Computed values

We ran PET-OMATPES (a learned potential that was trained on r2SCAN), at its own relaxed structure and not DFT's on tetragonal MgF2 and found that its volume of the unit cell is 64.86 Å³ and its number of formula units Z is 2.
We ran PET-OMat-S (machine-learned potential) on Ga4AlN2As3 (R3m) and found that its volume of the unit cell (hexagonal axes, 30 atoms) is 557.3 Å³.
When Cd2Sn3O8 (C2/m) is calculated with DFT-r2SCAN, the volume of the unit cell (26 atoms) is 353.3 Å³.
When Rb24Pb7SnF48 (P-1) is calculated with DFT-r2SCAN, the volume of the unit cell is 1646 Å³ and the number of atoms in the cell is 80.
When O3-type NaCrS2 is calculated with DFT-PBE, the volume of the unit cell (hexagonal axes, Z = 3) is 216.9 Å³.
When NiAu4 (I4/m) is calculated with DFT-PBEsol, the volume of the unit cell (Z = 2) is 159.8 Å³ and the volume per atom is 15.98 Å³.
When Sr2YScPt4Zn2 (C222) is calculated with DFT (LDA), the volume of the unit cell (20 atoms) is 411.5 Å³.
We ran DFT-r2SCAN on KRbTl2O2 (Cm) and found that its volume of the unit cell is 296.6 Å³ and its number of formula units Z is 2.
When SrMn2P2 (I4/mmm) is calculated with r2SCAN+rVV10, the volume of the unit cell (Z = 2) is 194.2 Å³.
When Mg2ScIn (P4/mmm) is calculated with DFT (LDA), the volume of the unit cell is 83.29 Å³, the number of atoms in the cell is 4 and the volume per atom is 20.82 Å³.
We ran DFT-r2SCAN on C54-TiSi2 and found that its volume of the unit cell is 335.7 Å³ and its number of formula units Z is 8.
When Ra2ScNbO6 (Cmm2) is calculated with DFT-r2SCAN, the volume of the unit cell (40 atoms) is 586.0 Å³.
When NH4BH4 (Pma2) is calculated with r2SCAN+rVV10, the volume of the unit cell is 133.6 Å³ and the number of formula units Z is 2.
We ran DFT-PBEsol on LaSF (P4/nmm) and found that its volume of the unit cell is 110.4 Å³ and its number of atoms in the cell is 6.
When Ba2HfZrP4 (P2/m) is calculated with DFT-HSE06, the volume of the unit cell (8 atoms) is 196.7 Å³.
When SbB2N3 (P3m1) is calculated with rev-vdW-DF2, the volume of the unit cell is 133.4 Å³ and the number of formula units Z is 2.
We ran optB86b-vdW on SiI2 (Pnma) and found that its volume of the unit cell (Z = 4) is 444.2 Å³ and its volume per atom is 37.02 Å³.
When VWSb (I4/mmm) is calculated with DFT-r2SCAN, the volume of the unit cell is 234.8 Å³ and the number of atoms in the cell is 12.
When CsRb2I2Br (I4/mmm) is calculated with r2SCAN+rVV10, the volume of the unit cell is 577.3 Å³, the number of formula units Z is 2 and the volume per atom is 48.11 Å³.
When Mg2Zn2SeTe3 (Pm) is calculated with MACE-MPA-0 (machine-learned potential), the volume of the unit cell is 244.7 Å³, the number of formula units Z is 1 and the volume per atom is 30.59 Å³.
When W2VSi2Ge (Cmmm) is calculated with DFT-PBEsol, the volume of the unit cell is 169.6 Å³, the number of formula units Z is 2 and the volume per atom is 14.14 Å³.
When Eu2Ca4Sn3Pb5 (C2) is calculated with DFT-PBEsol, the volume of the unit cell is 871.9 Å³ and the number of atoms in the cell is 28.
When wurtzite ZnTe (P63mc) is calculated with DFT-PBEsol, the volume of the unit cell is 112.0 Å³, the number of formula units Z is 2 and the volume per atom is 27.99 Å³.
When Ta2V2C3Si (R3m) is calculated with DFT (LDA), the volume of the unit cell (hexagonal axes, Z = 3) is 266.9 Å³.